compound & symmetry & method & result \\
\hline
TlAlO$_2$ & P6$_3$/mmc & MS0 & cell volume (8 atoms) 99.96 Å³ \\
MgHgZn$_2$Se$_4$ & P$\bar{4}$m2 & HISS & cell volume 200.0 Å³; number of formula units Z 1 \\
Zn$_3$GeO$_4$ & Cm & PET-OMat-S (machine-learned potential) & cell volume (16 atoms) 215.8 Å³; volume per atom 13.49 Å³ \\
SbAs & R3m & PBEsol & cell volume (hexagonal axes) 150.2 Å³; number of atoms in the cell 6; volume per atom 25.04 Å³ \\
Al$_2$IClBr$_4$ & P1 & PET-OMat-S+D3(BJ) (machine-learned potential) & cell volume 224.3 Å³; number of formula units Z 1 \\
NiAg$_2$ & Immm & r²SCAN & cell volume 89.56 Å³; number of atoms in the cell 6 \\
Ba$_2$IrO$_4$ & I4/mmm & HSE06 & cell volume (14 atoms) 211.9 Å³ \\
Al$_4$NAs$_2$Sb & I$\bar{4}$ & PBEsol & cell volume 321.6 Å³; number of formula units Z 2; volume per atom 20.10 Å³ \\
D03-ordered Fe$_3$Al & - & SevenNet-0 (machine-learned potential) & cell volume 189.3 Å³; number of atoms in the cell 16 \\
Nb$_3$Pt$_2$Al$_7$ & Fmmm & PBEsol & cell volume (48 atoms) 750.1 Å³ \\
LuMg2RuO6 & P1 & r²SCAN & cell volume (Z = 2) 224.8 Å³ \\
RhBe & P2$_1$3 & r²SCAN & cell volume (Z = 4) 88.32 Å³ \\
In$_9$Se$_8$ & P$\bar{6}$m2 & r2SCAN+rVV10 & cell volume (17 atoms) 546.2 Å³; volume per atom 32.13 Å³ \\
Ca$_2$La & C2/m & r²SCAN & cell volume 496.2 Å³; number of atoms in the cell 12 \\
CuInGe$_2$O$_6$ & R3 & r²SCAN & cell volume (hexagonal axes) 302.5 Å³; number of atoms in the cell 30; volume per atom 10.08 Å³ \\
GeO$_2$ & I4$_1$/amd & LDA & cell volume 123.6 Å³; number of atoms in the cell 12; volume per atom 10.30 Å³ \\
Ba3Au4Sb4 & C2/m & r2SCAN+rVV10 & cell volume 636.0 Å³; number of formula units Z 2 \\
Ta$_3$Al$_5$ & Pmmm & PBE & cell volume 131.4 Å³; number of atoms in the cell 8 \\
CaV2Ga4 & I4/mmm & r²SCAN & cell volume 227.2 Å³; number of formula units Z 2 \\
Zn2SSe & P-4m2 & SevenNet-l3i5 (machine-learned potential) & cell volume 87.66 Å³; number of formula units Z 1 \\
ThIrH$_3$ & P$\bar{6}$m2 & r²SCAN & cell volume 62.55 Å³; number of atoms in the cell 5 \\
WReO$_6$ & P4/mmm & PBE & cell volume 111.0 Å³; number of atoms in the cell 8; volume per atom 13.87 Å³ \\
GdScAl$_2$O$_6$ & Pmc2$_1$ & r²SCAN & cell volume (20 atoms) 197.6 Å³ \\
Zn$_2$TaN$_3$ & Cmc2$_1$ & r2SCAN+rVV10 & cell volume (24 atoms) 300.2 Å³ \\
GeSi$_5$ & P$\bar{3}$m1 & GFN1-xTB (tight binding) & cell volume 267.5 Å³; number of atoms in the cell 12 \\
cubic SrTiO$_3$ & - & r2SCAN+D3(BJ)-ATM & cell volume (Z = 1) 59.25 Å³ \\
tetragonal PbTiO$_3$ & - & PBEsol & cell volume (Z = 1) 63.21 Å³ \\
La$_2$CuRuO$_6$ & P$\bar{1}$ & r2SCAN+U & cell volume 125.1 Å³; number of atoms in the cell 10 \\
Co2Ge & P-3m1 & r²SCAN & cell volume 68.88 Å³; number of formula units Z 2; volume per atom 11.48 Å³ \\
Si$_2$CGe & P3m1 & PET-OMat-S (machine-learned potential) & cell volume (Z = 1) 64.21 Å³ \\
LiBaLuF6 & P312 & r²SCAN & cell volume 147.0 Å³; number of atoms in the cell 9 \\
Ni$_2$Co$_3$O$_8$ & C2/m & r²SCAN & cell volume (26 atoms) 249.9 Å³ \\